Simulation summary

NaNiNbO₄ (No. 95) was studied in PBE+U, where its magnetic moment equals 0.00 μB/formula unit.

Within r²SCAN, LaYAl₂O₆ (No. 155) is found to have a magnetic moment of 0.00 μB/formula unit.

Ni2Th7O12 (Cmmm) was studied in r²SCAN (remark: the magnetic order is undecided), where its magnetic moment equals 0.00 μB/formula unit.

ZrVSnS₆ (No. 156) was studied in LDA (remark: another spin order may be lower), where its magnetic moment equals 1.01 μB/formula unit.

Li₂₂BeCl₂₄ (No. 111) was studied in r²SCAN, where its magnetic moment equals 0.00 μB/formula unit.

Within AM05, FeRu₂Al (No. 166) is found to have a magnetic moment of 0.00 μB/formula unit.

Na₂AgCd₅ (No. 139) was studied in r²SCAN, where its magnetic moment equals 0.00 μB/formula unit.

Within r²SCAN, Ti₅Rh₈Ga₃ (No. 8) (remark: the magnetic order is undecided) is found to have a magnetic moment of 0.00 μB/formula unit.